Simulation summary

Sc2GeF8 (C2/m)
functional: r²SCAN+rVV10
cell volume: 656.5 Å³
number of formula units Z: 4
volume per atom: 14.92 Å³

Cs2AgPbCl5 (Ima2)
functional: r²SCAN
volume of the unit cell (36 atoms): 1296 Å³

SrPt2In2 (I4/mmm)
functional: r²SCAN
cell volume: 231.3 Å³
number of formula units Z: 2

CsBaBr3 (P21/m)
functional: HSEsol
conventional cell volume: 438.0 Å³
number of formula units Z: 2

Sr2PbZrO6 (P21/c)
functional: r²SCAN
conventional cell volume (Z = 2): 285.4 Å³
volume per atom: 14.27 Å³

SrMgCu2Ga2 (P-3m1)
functional: r²SCAN
unit cell volume: 117.2 Å³
number of atoms in the cell: 6

Li2O (P63mc)
functional: r²SCAN
unit cell volume (Z = 4): 96.48 Å³

Ca2Ru4B2SnSi3 (I4mm)
functional: LDA
volume of the conventional unit cell: 363.6 Å³
number of formula units Z: 2

NbVC (P3m1)
functional: PBEsol
cell volume V (Z = 1): 36.74 Å³

La2Sc3Sn4 (P21/c)
functional: r²SCAN
volume of the conventional unit cell (Z = 2): 487.8 Å³

MgPdAuZn5 (C2/m)
functional: HSE06
volume of the conventional unit cell: 509.0 Å³
number of formula units Z: 4

Li2Bi(CO3)(PO4) (P21)
functional: r²SCAN
cell volume: 297.1 Å³
number of atoms in the cell: 24

Mg2TiF6 (P42/mnm)
functional: r²SCAN
cell volume V: 209.2 Å³
number of atoms in the cell: 18
volume per atom: 11.62 Å³

Sn2Pb3Se2Te3 (R3m)
functional: PET-OMat-S (machine-learned potential)
unit cell volume (hexagonal axes): 968.7 Å³
number of atoms in the cell: 30
volume per atom: 32.29 Å³

ScSCl (Pmmn)
functional: HSE06+D3
unit-cell volume (Z = 2): 142.3 Å³
volume per atom: 23.71 Å³

ZrTiS4 (Imma)
functional: PBEsol
unit cell volume: 495.1 Å³
number of formula units Z: 4